Heusler MnRh2Sn (Fm-3m); PBE (remark: other calculations of this phase find no net moment); total magnetic moment per formula unit: 4.76 μ_B
W3MoCrN5 (P3m1, trigonal); PBEsol (remark: doubtful; another spin order may be lower); total magnetic moment: 0.68 μB/formula unit